Q: What does HSE06 give for AcFePuO6 [P312]?
A: The theoretical band gap is 2.6 eV.